First-principles data

According to r2SCAN meta-GGA, TiP4O12 [C2/c] has a Vzz(Ti) of -2.90 ×10²¹ V/m², a titanium electric field gradient (EFG) asymmetry parameter of 0.65, a magnitude of CQ(Ti) of 17.3 MHz and a highest pure quadrupole resonance frequency of titanium of 3.54 MHz.
According to r2SCAN meta-GGA, hexagonal Zr₃RuIr₂Ga₃ intermetallic [#189] has an unscreened Drude plasma frequency ħω_p of 2.58 eV, a lowest of the three principal unscreened plasma energies of 2.15 eV, a lowest plasmon frequency of 17.76 eV, an opaque-surface solar absorptance α_sol of 49 %, a visible light transmission (VLT) through a 10 nm film of 20 % and a bandwidth of hyperbolic dispersion of 0.00 eV.